Computed values

MgHfO3 (magnesium hafnium oxide) (space group #161); DFT (r2SCAN); highest principal lattice thermal conductivity (LTC) at 600 K from an r2SCAN phonon BTE calculation 5.98 W m⁻¹ K⁻¹